{"formula": "Sb4Se3", "sg": "R-3m", "xc": "r2SCAN+rVV10", "elastic stiffness constant C11 [GPa]": 91.3, "elastic stiffness constant C12 [GPa]": 27.5, "elastic stiffness constant C13 [GPa]": 25.8, "elastic stiffness constant C33 [GPa]": 31.8, "elastic stiffness constant C44 [GPa]": 25.4, "elastic stiffness constant C14 [GPa]": 14.4}
{"formula": "AgZnAsS3", "sg": "#9", "xc": "r2SCAN", "elastic stiffness constant C11 [GPa]": 95.3, "elastic stiffness constant C12 [GPa]": 36.5, "elastic stiffness constant C13 [GPa]": 26.7, "elastic stiffness constant C22 [GPa]": 92.7, "elastic stiffness constant C23 [GPa]": 28.8, "elastic stiffness constant C33 [GPa]": 67.4}
{"formula": "La2CoSn2", "sg": "C2/m", "xc": "r2SCAN", "elastic stiffness constant C11 [GPa]": 105, "elastic stiffness constant C12 [GPa]": 33.4, "elastic stiffness constant C13 [GPa]": 19.6, "elastic stiffness constant C22 [GPa]": 108, "elastic stiffness constant C23 [GPa]": 45.8, "elastic stiffness constant C33 [GPa]": 90.0}
{"formula": "Pd3AgB", "sg": "#38", "xc": "r2SCAN", "elastic stiffness constant C11 [GPa]": 195, "elastic stiffness constant C12 [GPa]": 117, "elastic stiffness constant C13 [GPa]": 140, "elastic stiffness constant C22 [GPa]": 231, "elastic stiffness constant C23 [GPa]": 124, "elastic stiffness constant C33 [GPa]": 179}